{"compound": "tetragonal Co4Al3Ge", "space_group": "P4/mmm", "system": "at 10 gigapascals", "method": "PBEsol+DMFT", "γ_el [mJ/(mol K²)]": 20.608}
{"compound": "monoclinic TaVSi6C8", "space_group": "Pm", "system": "ε_[100] = -1.5%, uniaxial", "method": "PBEsol+DMFT", "γ_el [mJ/(mol K²)]": 23.79}
{"compound": "Mo3Co3Pt", "space_group": "R3m", "system": "at 8 GPa", "method": "PBEsol+DMFT", "γ_el [mJ/(mol K²)]": 33.222}
{"compound": "orthorhombic CoB", "space_group": "Pnma", "method": "PBEsol+DMFT", "γ_el [mJ/(mol K²)]": 0.624, "experimental value": "Sommerfeld coefficient = 0.66 mJ/(mol K²)"}
{"compound": "rhombohedral CoNi", "space_group": "R-3m", "method": "PBEsol+DMFT", "γ_el [mJ/(mol K²)]": 35.60}
{"compound": "tetragonal VTaGe", "space_group": "I4/mmm", "method": "PBEsol+DMFT", "γ_el [mJ/(mol K²)]": 11.031}
{"compound": "rhombohedral Hf2VS6", "space_group": "R-3", "system": "+1.5% (0001) biaxial strain", "method": "PBEsol+DMFT", "γ_el [mJ/(mol K²)]": 49.149}
{"compound": "tetragonal Co2NiCu", "space_group": "P4mm", "method": "PBEsol+DMFT", "γ_el [mJ/(mol K²)]": 62.80}